First-principles data

Calculations on AcSeBr (P21/c) with r2SCAN+rVV10 yield a density of 6.05 g/cm³, an energy above competing phases of 30 meV/atom and a cohesive energy of 5.03 eV/atom.

Calculations on SnMg5Sb2 (R-3m) with r2SCAN+rVV10 yield a density of 3.89 g/cm³, an energy above competing phases of 11 meV/atom and a cohesive energy of 2.66 eV/atom.

Calculations on Al3NdC3 (P-6m2) with r2SCAN+rVV10 yield a density of 4.79 g/cm³ and an energy above competing phases of -27 meV/atom.

With r2SCAN+U, we obtain for FeFrF4 (P-62m) a density of 5.36 g/cm³ and an energy above competing phases of -26 meV/atom.